Calculated properties

With DFT (r2SCAN), we obtain for intermetallic Sc2IrGa3 (P6_3/mmc, #194) a CIE 1976 lightness of 77, a CIELAB a* of -3, a colour coordinate b* of 6 and a chroma (C*_ab) of 7.
Calculations on amorphous B0.54Al0.28Mg0.13Si0.05O0.97N0.32 with r2SCAN+rVV10 (remark: a learned potential made the glass) yield a v_L of 6.73 km/s and a shear wave velocity of 3.65 km/s.
With r2SCAN + spin-orbit coupling, we obtain for electrons in GeSi3O8 (P3221) a maximum power factor divided by relaxation time at room temperature of 3.0 ×10¹⁰ W/(m K² s), a maximum power factor divided by relaxation time at 600 K of 8.3 ×10¹⁰ W/(m K² s) and a maximum power factor divided by relaxation time at 900 K of 14 ×10¹⁰ W/(m K² s).
With hybrid DFT (HSE06), we obtain for KSO3Cl (Pnma) a calculated E_g of 6.08 eV.
Calculations on intermetallic VCu4ZnAl2 (P4/mmm, #123) with DFT (r2SCAN) yield a net spin moment of 0.00 μB/atom.
With r2SCAN+rVV10, we obtain for MgZnSnSe4 (I-4) (at 600 K) a lattice thermal conductivity of 2.3 W/mK, a κ_L (isotopically pure) of 2.3 W/mK, a κ_ph with boundary scattering for 100 nm grains of 1.6 W/mK, a lattice thermal diffusivity of 1.5 mm²/s, a constant-volume volumetric heat capacity ρc_v of 1.55 MJ/(m³ K) and an anharmonic phonon linewidth as a percentage of phonon frequency (weighted by heat capacity) of 2.9.
With DFT (r2SCAN), we obtain for Y2Ni3AlSi4 (P-4m2) a shear modulus of 73.5 GPa, a Young's modulus of 187 GPa, a Poisson ratio (ν) of 0.27, a mass density of 5.37 g/cm3, a K of 138 GPa and an A_U of 0.40.
With DFT-LDA, we obtain for NiAs-type SnCu (P6_3/mmc, #194) (under +1.5% shear between [0001] and [11-20]) a D(E) averaged from about 0.2 eV below to about 0.2 eV above E_F of 0.320 states/eV per atom, an average Fermi velocity of 11.66 10⁵ m/s, a strain energy per atom of 0.706 meV per atom and a stress in shear of 0.874 GPa.
With r2SCAN+rVV10, we obtain for barium silver sulfide (Ba2Ag2S3) (C2/m, #12) a 44 component of the elastic stiffness tensor in Voigt notation of 42.7 GPa, a 55 component of the elastic stiffness tensor in Voigt notation of 27.5 GPa, a 66 component of the elastic stiffness tensor in Voigt notation of 2.2 GPa, a 15 component of the elastic stiffness tensor in Voigt notation of 8.6 GPa, a 25 component of the elastic stiffness tensor in Voigt notation of 0.1 GPa and a 35 component of the elastic stiffness tensor in Voigt notation of -2.4 GPa.
With DFT (r2SCAN), we obtain for Nb4Rh (R-3m) a rhodium electric field gradient (V_zz) of 2.90 ×10²¹ V/m² and an EFG asymmetry parameter η at the Rh site of 0.00.
Calculations on electrons in CaPdF6 (R-3) with HSE06 + spin-orbit coupling (remark: The electrons are so heavy that they may hop rather than move in bands, which the calculation assumes) yield a Seebeck coefficient (1e+18 cm⁻³ doping, 600 K) of -868 uV/K, a Seebeck coefficient (1e+19 cm⁻³ doping, 600 K) of -670 uV/K, a Seebeck coefficient (1e+20 cm⁻³ doping, 600 K) of -472 uV/K and a Seebeck coefficient (1e+21 cm⁻³ doping, 600 K) of -273 uV/K.
With r2SCAN+U, we obtain for Ni2 O5 P1 (I4_1/amd, #141) a mass density of 4.54 g/cm3.
With hybrid DFT (HSE06), we obtain for tantalum hafnium carbide (Ta3HfC4) (Pmmm, #47) a lowest optical phonon frequency at Γ (imaginary shown as negative) of 90.62 1/cm.
Calculations on intermetallic MoNi (P4/nmm, #129) with DFT (r2SCAN) yield a D(E) averaged from about 0.2 eV below to about 0.2 eV above E_F of 1.159 states/eV per atom and an average Fermi velocity of 2.185 10⁵ m/s.
With DFT (r2SCAN), we obtain for MgPd2Al3 (P6/mmm) a 11 component of the elastic stiffness tensor in Voigt notation of 189 GPa, a 12 component of the elastic stiffness tensor in Voigt notation of 77.1 GPa, a 13 component of the elastic stiffness tensor in Voigt notation of 69.6 GPa, a 33 component of the elastic stiffness tensor in Voigt notation of 235 GPa and a 44 component of the elastic stiffness tensor in Voigt notation of 54.9 GPa.
Calculations on iodine pentoxide (P2_1/c, #14) with DFT (r2SCAN) yield a volume of 15.7 Å^3/atom.
With MACE-MPA-0 (machine-learned potential), we obtain for RbAuSeS2 (C2/c) (remark: doubtful: it relaxed to a cell whose proportions differ from the given one's by over 8%) a lowest optical phonon frequency at Γ (imaginary shown as negative) of 17.47 1/cm.
With r2SCAN shifted to the HSE06 gap + spin-orbit coupling, we obtain for YAtBr2 (C2/m) a threshold energy for direct absorption of 1 per micrometer of 3.46 eV, a calculated absorption onset energy minus bandgap of 0.32 eV, a threshold energy for direct absorption of 10 per micrometer of 3.69 eV, a direct absorption coefficient at 589 nm of 0.00 per μm and an ideal solar conversion efficiency of a 0.5 micron thick PV cell without phonon-assisted absorption of 1.2 %.
With HISS, we obtain for Al1 Hf1 N1 Ti1 Zr1 (Amm2, #38) (superlattice with 1/1 periodicity) a volume of 15.8 Å^3/atom.
With DFT (r2SCAN), we obtain for As3 Fe2 Te1 (Pm, #6) a J_s of 0.006 T and a spin polarization P at the Fermi energy of 14 %.
With DFT (r2SCAN), we obtain for dysprosium tungstate (C2/c, #15) (calculated at 600 K) a 50% quantile of the κ_L-weighted phonon frequency distribution of 48 1/cm and a 90% quantile of the κ_L-weighted phonon frequency distribution of 433 1/cm.
Calculations on RbCeZnS3 (Cmcm) with r2SCAN+rVV10 yield an electron effective mass along the a axis of 6.4 m0 and a c-axis electron effective mass of 20 m0.
With DFT (PBEsol), we obtain for manganese aluminum (Pm-3m, #221) (+1% isotropic strain within the (111) plane) a lowest optical phonon frequency at Γ (imaginary shown as negative) of 332.4 1/cm.
With hybrid DFT (HSE06), we obtain for cesium acetylide (P-62m, #189) a calculated minimum direct band gap of 4.16 eV.